DFT results

the Ta-Mo compound Ta2Mo9 in No. 12 was studied in r2SCAN meta-GGA, where its states at Fermi level with spin-orbit coupling equals 0.47 per eV per atom.